First-principles data

| formula | space group | functional | remark | result |
|---|---|---|---|---|
| MgS2 | Pa-3 | MACE-MPA-0+D3(BJ) (machine-learned potential) | - | cell volume V 224.5 Å³; number of atoms in the cell 12; volume per atom 18.71 Å³ |
| orthorhombic Ge1 Ni1 W1 | Pnma, no. 62 | r²SCAN | - | cell volume V 160.9 Å³; number of atoms in the cell 12 |
| hexagonal Pt1 Sn1 Y1 | P-62m, no. 189 | r²SCAN | - | cell volume V 194.9 Å³; number of atoms in the cell 9 |
| AlGaP2 | Ima2 | GGA-PBE | - | cell volume V 668.3 Å³; number of formula units Z 8 |
| wurtzite CdSe | P63mc | r²SCAN | - | cell volume V (Z = 2) 115.5 Å³ |
| trigonal Al1 Ga2 Sb3 | P3m1, no. 156 | GGA-PBE | - | cell volume V (6 atoms) 180.5 Å³ |
| monoclinic As2 Ca1 Cu2 Na2 | Pm, no. 6 | r²SCAN | - | cell volume V (7 atoms) 164.2 Å³; volume per atom 23.46 Å³ |
| cubic Cu4 In1 Mg1 | F-43m, no. 216 | r²SCAN | - | cell volume V (Z = 4) 341.0 Å³; volume per atom 14.21 Å³ |
| tetragonal Ho1 Mg1 Sn1 | I4/mmm, no. 139 | PET-OMat-S (machine-learned potential) | - | cell volume V 305.3 Å³; number of formula units Z 4 |
| tetragonal F2 Mn5 Sb4 Sr2 | P-4m2, no. 115 | r²SCAN | - | cell volume V (13 atoms) 304.5 Å³ |
| rhombohedral F1 Mg2 N1 | R3m, no. 160 | GGA-PBEsol | - | cell volume V (hexagonal axes) 159.0 Å³; number of atoms in the cell 12 |
| KN3 | R-3m | HSE | - | cell volume V (hexagonal axes, 12 atoms) 250.6 Å³; volume per atom 20.88 Å³ |
| RbCdBr3 | P63mc | GGA-PBEsol | - | cell volume V 326.8 Å³; number of formula units Z 2 |
| orthorhombic Ag2 Cu2 O1 S1 | Cmm2, no. 35 | r²SCAN | - | cell volume V (Z = 2) 220.8 Å³ |
| CaPt3B | P4mm | PET-OMAD-S (machine-learned potential) | - | cell volume V 77.18 Å³; number of atoms in the cell 5; volume per atom 15.44 Å³ |
| orthorhombic Ca3 In2 Sn1 | Cmmm, no. 65 | r²SCAN+rVV10 | - | cell volume V 334.1 Å³; number of formula units Z 2 |
| Sr3NiO5 | P4/mmm | r²SCAN+U | - | cell volume V 251.5 Å³; number of atoms in the cell 18 |
| Ti4N2PSe | P-6m2 | vdW-DF3-opt2 | - | cell volume V 99.83 Å³; number of formula units Z 1; volume per atom 12.48 Å³ |
| monoclinic ordered HgSe0.25S0.75 | Cm, no. 8 | r²SCAN | - | cell volume V 430.4 Å³; number of atoms in the cell 16 |
| orthorhombic BaGa2O4 (barium gallate) | Pnma, no. 62 | SevenNet-0 (machine-learned potential) | - | cell volume V 368.4 Å³; number of atoms in the cell 28 |
| LiCo2GaO4 | I-42m | HSE | not the ground state | cell volume V 183.1 Å³; number of formula units Z 2 |
| Ta8CoPd3 | P4/mmm | MACE-MPA-0 (machine-learned potential) | - | cell volume V 201.0 Å³; number of formula units Z 1 |
| monoclinic B1 Be1 F5 | Cc, no. 9 | r²SCAN+rVV10 | - | cell volume V (28 atoms) 303.8 Å³ |
| LaFe2Ge | P63/mmc | r²SCAN | doubtful | cell volume V (8 atoms) 158.0 Å³ |
| Te2As2S | R-3m | LDA | - | cell volume V (hexagonal axes) 367.2 Å³; number of atoms in the cell 15 |
| orthorhombic O4 Si1 Sn1 | Pmn2_1, no. 31 | PET-MAD-S 1.6 (machine-learned potential) | - | cell volume V 118.6 Å³; number of formula units Z 2; volume per atom 9.882 Å³ |
| Ti4O5 | I4/m | GGA-PBE | - | cell volume V 183.7 Å³; number of atoms in the cell 18; volume per atom 10.21 Å³ |
| orthorhombic Cs4 F10 Fe3 | Cmce, no. 64 | r²SCAN+U | - | cell volume V (68 atoms) 1289 Å³; volume per atom 18.95 Å³ |
| tetragonal Br2 Cl4 Cs2 Pb1 Sn1 | I4/mmm, no. 139 | rev-vdW-DF2 | - | cell volume V (Z = 2) 762.7 Å³ |
| Tl2HgO2 | Pnnm | rev-vdW-DF2 | - | cell volume V (10 atoms) 225.0 Å³ |
| triclinic Br8 Ge2 In1 Rb1 | P-1, no. 2 | r²SCAN+rVV10 | - | cell volume V 402.0 Å³; number of atoms in the cell 12 |
| tetragonal As1 In3 Sb2 | I-4m2, no. 119 | PET-OMAD-S (machine-learned potential) | - | cell volume V 388.8 Å³; number of formula units Z 2 |